First-principles data

SbTe2Se6(20-1) (#12), terminated by 3 Se over SbTe2; r2SCAN+rVV10; work of cleavage 21.3 meV/Å²; half the trace of the surface stress tensor (tensile positive) 0.1 N/m
Na2CaP2S6·8H2O(10-1) (#15), terminated by 4 H over S; r2SCAN+rVV10; work of cleavage 35.4 meV/Å²; half the trace of the surface stress tensor (tensile positive) 0.4 N/m
1T-NbTe2(0001), terminated by Te over Nb; r2SCAN+rVV10; work of cleavage 24.5 meV/Å²; half the trace of the surface stress tensor (tensile positive) 0.3 N/m